First-principles data

When K at the Ba position (KBa) in Y<sub>2</sub>BaSi<sub>2</sub>O<sub>7</sub>F<sub>2</sub> [P-1] is calculated with r2SCAN with HSE06 band edges (remark: further charges may be stable), the zero phonon line (electron capture at charge 0) is 5.57 eV, the relaxation energy (electron capture at charge 0) is 1.23 eV, the mean phonon energy (electron capture at charge 0) is 69 meV, the lower bound on the Huang Rhys factor (electron capture at charge 0) is 17.8, the classical barrier to nonradiative capture (electron capture at charge 0) is 3.84 eV and the emission peak if radiative (electron capture at charge 0) is 4.34 eV.
When Fe<sub>12</sub>Nd<sub>2</sub>P<sub>7</sub> [P-6] is calculated with DFT (r2SCAN), the colour CIELAB (L*) is 76, the colour CIELAB (a*) is 0.00, the colour CIELAB (b*) is 4 and the colour CIELAB (C*) is 4.
When GaAlCrF6 [C2] is calculated with r2SCAN+U and HSE06 (remark: signs depend on the cell's orientation), the piezoelectric stress coefficient (e14) is 0.09 C/m², the piezoelectric stress coefficient (e16) is 0.09 C/m², the piezoelectric stress coefficient (e21) is 0.50 C/m², the piezoelectric stress coefficient (e22) is 0.27 C/m², the piezoelectric stress coefficient (e23) is 0.22 C/m² and the piezoelectric stress coefficient (e25) is 0.09 C/m².
When TiCrN<sub>2</sub> [R-3m] is calculated with DFT (r2SCAN), the wavelength (dip in reflectance) is 530 nm and the reflectance (dip in reflectance) is 29 %.
When Gd2V2O7 [Fd-3m] is calculated with r2SCAN+U (remark: has imaginary modes; without LO-TO splitting), the highest zone-center phonon frequency is 725 cm-1.
When GaNiLa<sub>3</sub> [C2/m] is calculated with DFT (r2SCAN), the states at the Fermi level is 0.89 per eV per atom.
When SnLaF<sub>7</sub> [P2<sub>1</sub>] is calculated with r2SCAN + spin-orbit coupling, the valence spin splitting is 1 meV and the conduction spin splitting is 0.00 meV.
We ran r2SCAN+rVV10 on Zn<sub>5</sub>SeTe<sub>4</sub> [I-4] and found that its mean electron effective mass is 0.11 m_e.
When In<sub>7</sub>Pt<sub>2</sub>Y [I4/mmm] is calculated with DFT (r2SCAN), the electrons per atom (filled shells, Y 4d) is 2.4, the band centre from the Fermi level (filled shells, Y 4d) is -2.35 eV, the electrons per atom (filled shells, Pt 5d) is 9.0, the band centre from the Fermi level (filled shells, Pt 5d) is -3.61 eV, the electrons per atom (filled shells, In 5s) is 1.1 and the band centre from the Fermi level (filled shells, In 5s) is -5.86 eV.
We ran DFT (r2SCAN) on AgScTiS4 [Imma] and found that its elastic constant (C11) is 119 GPa, its elastic constant (C12) is 50.6 GPa, its elastic constant (C13) is 61.5 GPa, its elastic constant (C22) is 121 GPa, its elastic constant (C23) is 74.0 GPa and its elastic constant (C33) is 101 GPa.
We ran DFT (r2SCAN) on NbSiO<sub>4</sub> [Pnma] and found that its calculated least direct gap is 1.26 eV.
When Rh<sub>12</sub>BaP<sub>6</sub> [R-3m] is calculated with DFT (r2SCAN), the mean Bader charge (Ba) is 1.40 e, the mean Bader charge (Rh) is -0.11 e and the mean Bader charge (P) is -0.01 e.
When UCa<sub>2</sub>Tl<sub>2</sub>S<sub>6</sub> [C2/m] is calculated with r2SCAN+rVV10, the calculated least direct gap with spin-orbit coupling is 1.01 eV.
We ran DFT (r2SCAN) on SrMg<sub>3</sub>P<sub>4</sub>O<sub>14</sub> [P2<sub>1</sub>/c] and found that its isochoric specific heat at 298 K is 0.695 J/(g K).
When N at the O position (NO) in anatase (titanium dioxide) is calculated with hybrid DFT (HSE06), the net spin moment (charge +5) is 0 μB and the net spin moment (charge -1) is 0 μB.
We ran r2SCAN+rVV10 on a (31-1)-oriented surface of Bi<sub>2</sub>SnIn<sub>2</sub> [C2/m] (Bi2SnIn2-terminated, with Bi2SnIn2 beneath) and found that its tensile surface stress averaged over directions is 0.5 N/m.